Calculated properties

* ZnMnTiS4 in Imma, no. 74: r2SCAN C44 42.7 GPa, C55 43.3 GPa, C66 18.9 GPa
* ScRh3In2 in P-3m1, no. 164: r2SCAN C11 268 GPa, C12 118 GPa, C13 112 GPa, C33 279 GPa, C44 57.4 GPa, C14 -20.8 GPa
* Cu(001) on a scheelite-type CaWO4(001) substrate: r2SCAN+rVV10 (remark: this method failed a lab check: a work of adhesion's change between two substrates) interfacial cleavage energy 0.60 J m-2, work of adhesion W_ad (at most 2γ_metal) 0.60 J m-2, wetting angle 135 deg
* Ta2W3CN4 in P3m1: PBEsol lowest zone-center optical phonon frequency (negative if imaginary) 74.91 cm⁻¹, basal-plane resistivity due to electron-phonon scattering at 300 K 37.72 uOhm cm, ρ_c (phonon-limited, 300 K) 68.58 uOhm cm, λ 0.839, conduction-electron mean free path at 300 K 3.606 nm
* Sc3Mg4Au4 in Immm: r2SCAN absorptive part of the interband relative permittivity at 0.5 eV 79, absorptive part of the interband relative permittivity at 0.75 eV 62, absorptive part of the interband relative permittivity at 1 eV 46, absorptive part of the interband relative permittivity at 1.25 eV 29, absorptive part of the interband relative permittivity at 1.5 eV 21, absorptive part of the interband relative permittivity at 2 eV 14
* KPt2S3 in R-3m, no. 166, mobile electrons: r2SCAN with spin–orbit coupling thermoelectric power (TEP) at 600 K with doping of 1e+18 per cubic centimetre -621 uV/K, thermoelectric power (TEP) at 600 K with doping of 1e+19 per cubic centimetre -423 uV/K, thermoelectric power (TEP) at 600 K with doping of 1e+20 per cubic centimetre -232 uV/K, thermoelectric power (TEP) at 600 K with doping of 1e+21 per cubic centimetre -76 uV/K
* Sc2TiRu3 in P4/mmm, no. 123: r2SCAN PDOS(E_F) of scandium 3d orbitals per eV per atom of Sc 0.37, PDOS(E_F) of titanium 3d orbitals per eV per atom of Ti 0.50, PDOS(E_F) of ruthenium 4d orbitals per eV per atom of Ru 0.46
* AgSe3I in Pmna, no. 53, calculated at 300 K: r2SCAN+rVV10 upper cut-off frequency enclosing 50% of the integrated spectral thermal conductivity κ(ω) 18 cm⁻¹, upper cut-off frequency enclosing 90% of the integrated spectral thermal conductivity κ(ω) 41 cm⁻¹
* CaGaAl in P-6m2, no. 187: r2SCAN V_zz(Ca) 0.66 ×10²¹ V/m², (V_xx − V_yy)/V_zz at the Ca site 0.00, unsigned quadrupole coupling constant (QCC) of Ca 0.655 MHz, Ca NQR frequency ν_NQR (highest line) 0.140 MHz, V_zz(Ga) 8.95 ×10²¹ V/m², (V_xx − V_yy)/V_zz at the Ga site 0.00
* rutile MoO2 in P42/mnm, no. 136, neutral Vac_Mo defect, μ_Mo at the Mo-rich limit: r2SCAN+U formation energy of the unrelaxed defect 8.47 eV, Δμ_tot -6 Bohr magnetons
* CuScHfSe4 in Imma, holes: r2SCAN with spin–orbit coupling (remark: The undoped crystal's own electrons and holes change the coefficient by 10 μV/K or more up to 10¹⁹ per cm³ at 300 K, up to 10²⁰ at 600 K and up to 10²⁰ at 900 K, and the second set's often at heavier doping and lower temperature too. Those values, of which some even have their sign reversed, hang on the gap, and on giving electrons and holes the same relaxation time. r2SCAN usually makes a gap too narrow. HSE06 gives these bands a gap of 0.47 eV) maximum PF/τ at 300 K 5.8 ×10¹⁰ W/(m K² s), maximum PF/τ at 600 K 20 ×10¹⁰ W/(m K² s), maximum PF/τ at 900 K 36 ×10¹⁰ W/(m K² s)
* C25H28O4 in P1, no. 1: r2SCAN+rVV10 average net Bader charge per C atom 0.15 e, average net Bader charge per H atom 0.03 e, average net Bader charge per O atom -1.17 e
* GdAgSi in P-62m, no. 189, Hf_Gd defect, substitution level 1/9: r2SCAN substitution energy E_sub 0.86 eV
* V3Si2O8 in Pc, no. 7: r2SCAN+U highest spin moment in any atom-centred sphere 1.94 Bohr magnetons, avg. spin splitting (VBM − 1 eV to VBM) 0.009 eV, mean spin splitting ⟨ΔE_s⟩ of the empty bands (lowest 1 eV) 0.006 eV, altermagnetic stabilisation energy, min E_other − min E_AM 1.6 meV per magnetic atom
* Cd3Zn4Se7 in R3, no. 146: r2SCAN hole conductivity effective mass (directional harmonic mean) 0.261 mₑ
* Y2PtAl6 in P-3m1, no. 164: r2SCAN width of the hyperbolic frequency range 0.00 eV, ⟨ε_2^inter⟩ (800–2500 nm) 40
* amorphous Hf2Si2N2O5, W_Hf defect, mean across sites: HSE06 (remark: this method missed its lab check in oxides; a learned potential made the glass) vertical defect level above E_v, charge state 0 to +1 1.64 eV, unrelaxed charge transition level, energy below E_CBM, 0 → +1 in the 0 geometry 2.74 eV, vertical defect level above E_v, charge state -1 to 0 2.59 eV, unrelaxed charge transition level, energy below E_CBM, -1 → 0 in the -1 geometry 1.80 eV
* La2Ir2Zn3 in C2/m, no. 12: r2SCAN C44 62.5 GPa, C55 44.4 GPa, C66 26.5 GPa, C15 0.3 GPa, C25 4.5 GPa, C35 16.4 GPa
* Laves phase U2Fe3Ge in P63/mmc, (10-11) surface, ending in half a plane of Ge over UFe: r2SCAN isotropic surface stress f (tensile positive) 1.6 N/m
* Ba2FeHfO6 in Fm-3m: r2SCAN+U incompressibility 153 GPa
* Y3IrO7 in Cmcm, no. 63: r2SCAN electron mass parallel to the c-axis 1.8 mₑ, electron effective mass along b 9.0 mₑ, electron effective mass m_e* along the a direction 13 mₑ
* Ti5RhGa6 in Immm, no. 71: r2SCAN atomic volume 15.2 Å^3/atom
* Cu4Zn2SiGeS8 in Pm, no. 6: r2SCAN lowest zone-center optical phonon frequency (negative if imaginary) 64.32 cm⁻¹
* NbW5Mo2 in I4/mmm: PET-OMAD-S (machine-learned potential) lowest zone-center optical phonon frequency (negative if imaginary) 123.1 cm⁻¹